Calculated properties

When MnRuBe4 intermetallic in F-43m is calculated with r2SCAN, the E above hull is 0.0 meV per atom, the cohesive energy is 4.52 eV per atom, the D(E_F) is 0.24 per eV per atom, the unrenormalized Sommerfeld coefficient γ_0 is 3.42 mJ/(mol K²) and the crystal density is 5.68 g/cm^3.
We ran r2SCAN on Mg2ScTaO6 (magnesium scandium tantalum oxide) in R3 and found that its vibrational entropy at 50 K is 6 J/(mol K), its vibrational entropy at 100 K is 29 J/(mol K), its vibrational entropy at 200 K is 98 J/(mol K), its vibrational entropy at 298 K is 163 J/(mol K), its vibrational entropy at 600 K is 311 J/(mol K) and its vibrational entropy at 1000 K is 432 J/(mol K).
We ran PET-OMat, harmonic, at constant volume, on a structure that the potential relaxed and DFT didn't on MnHf2O5 in Cmcm and found that its harmonic vibrational heat capacity at T = 298 K using a machine-learning force field (MLFF) is 157.6 J/(mol K).
We ran r2SCAN on Yb3P6O6N8 in P-3 and found that its C_v(50 K) is 78 J/(mol K), its C_v(100 K) is 150 J/(mol K), its C_v(200 K) is 271 J/(mol K), its C_v(298 K) is 354 J/(mol K), its C_v(600 K) is 485 J/(mol K) and its C_v(1000 K) is 536 J/(mol K).
We ran r2SCAN on Zn4TlP3 in R-3m and found that its E above hull is 37 meV per atom, its cohesive energy is 2.48 eV per atom, its D(E_F) is 0.07 per eV per atom, its unrenormalized Sommerfeld coefficient γ_0 is 1.28 mJ/(mol K²), its crystal density is 5.79 g/cm^3 and its E_form (SOC) is -0.194 eV per atom.
We ran r2SCAN on Ir2Ga in C2/m and found that its E above hull is 47 meV per atom, its cohesive energy is 5.94 eV per atom, its D(E_F) is 0.55 per eV per atom, its unrenormalized Sommerfeld coefficient γ_0 is 3.87 mJ/(mol K²), its crystal density is 17.68 g/cm^3 and its E_form (SOC) is -0.233 eV per atom.
When CaCoPt2Ga4 in R-3m is calculated with PBEsol+DMFT, the Sommerfeld coefficient γ is 18.872 mJ/(mol K²).
When open-framework Si (Si24) in Cmcm is calculated with r2SCAN, the C_v(50 K) is 0.28 k_B per atom, the C_v(100 K) is 0.90 k_B per atom, the C_v(200 K) is 1.90 k_B per atom, the C_v(298 K) is 2.39 k_B per atom, the C_v(600 K) is 2.83 k_B per atom and the C_v(1000 K) is 2.93 k_B per atom. Experiment gives Si (Fd-3m) a heat capacity of 19.9 J/(mol K) (300 K, listed as cv).
We ran r2SCAN on RbNbF6 in R-3 and found that its C_v(50 K) is 64.8 J/(mol K), its C_v(100 K) is 106.4 J/(mol K), its C_v(200 K) is 147.2 J/(mol K), its C_v(298 K) is 168.0 J/(mol K), its C_v(600 K) is 189.6 J/(mol K) and its C_v(1000 K) is 196.0 J/(mol K).
We ran PBEsol+DMFT on Sc4ZrTiIn6 intermetallic in I4/mmm and found that its Sommerfeld coefficient γ is 34.27 mJ/(mol K²).
When SrZn13 intermetallic in Fm-3c is calculated with r2SCAN, the E above hull is 2 meV per atom, the cohesive energy is 1.71 eV per atom, the D(E_F) is 0.15 per eV per atom, the unrenormalized Sommerfeld coefficient γ_0 is 4.9 mJ/(mol K²) and the crystal density is 7.04 g/cm^3.
When Mg2RhZn6 intermetallic in P-3m1 is calculated with r2SCAN, the E above hull is 92 meV per atom, the cohesive energy is 2.16 eV per atom, the D(E_F) is 0.31 per eV per atom, the unrenormalized Sommerfeld coefficient γ_0 is 6.57 mJ/(mol K²) and the crystal density is 6.28 g/cm^3.
When Mn2PaO6 (manganese protactinium oxide) in I4/mmm is calculated with r2SCAN+U, the E above hull is 107 meV per atom, the D(E_F) is 0.15 per eV per atom, the unrenormalized Sommerfeld coefficient γ_0 is 3.15 mJ/(mol K²), the crystal density is 7.53 g/cm^3 and the E_form (SOC) is -2.615 eV per atom.
When WPt5 intermetallic in P-62m is calculated with r2SCAN, the E above hull is 73 meV per atom, the cohesive energy is 6.24 eV per atom, the D(E_F) is 1.03 per eV per atom, the unrenormalized Sommerfeld coefficient γ_0 is 14.58 mJ/(mol K²), the crystal density is 21.02 g/cm^3 and the E_form (SOC) is -0.157 eV per atom.
We ran r2SCAN on RuOF in P4_2/m and found that its C_v(50 K) is 6.3 J/(mol K), its C_v(100 K) is 22.2 J/(mol K), its C_v(200 K) is 45.6 J/(mol K), its C_v(298 K) is 57.3 J/(mol K), its C_v(600 K) is 69.3 J/(mol K) and its C_v(1000 K) is 72.9 J/(mol K).
We ran r2SCAN+rVV10 on Nb2PdSe2S4 in C2/m and found that its vibrational entropy at 50 K is 24.3 J/(mol K), its vibrational entropy at 100 K is 75.6 J/(mol K), its vibrational entropy at 200 K is 177.3 J/(mol K), its vibrational entropy at 298 K is 253.8 J/(mol K), its vibrational entropy at 600 K is 402.3 J/(mol K) and its vibrational entropy at 1000 K is 514.8 J/(mol K).